## CaIn6Ni4 (space group P-6m2, No. 187)
r2SCAN results
magnetic moment: 0.00 μB/formula unit

## IrPt4Ni5 (space group P4/mmm)
HSE06 results
remark: another spin order may be lower
net moment per formula unit: 7.69 μB

## BFeO4Pb (space group Pnma, No. 62)
B3LYP results
remark: in its own antiferromagnetic order
net magnetic moment per formula unit: 0.00 μB

## Cs2MnHF5 (space group I4mm)
PBEsol results
remark: another spin order may be lower
total magnetic moment: 3.00 μB/formula unit